Calculated properties

formula, symmetry, method, result
Nb3Ti, P4/mmm, r²SCAN, conventional cell volume (4 atoms) 71.20 Å³
GaAgSSe, I2_12_12_1, GGA-PBEsol, conventional cell volume 360.2 Å³; number of atoms in the cell 16; volume per atom 22.51 Å³
Pd9InSb2, P-3m1, GGA-PBEsol, conventional cell volume 188.9 Å³; number of formula units Z 1
AlAu2LaO4, C2/m, SevenNet-l3i5 (machine-learned potential), conventional cell volume 243.9 Å³; number of formula units Z 2; volume per atom 15.24 Å³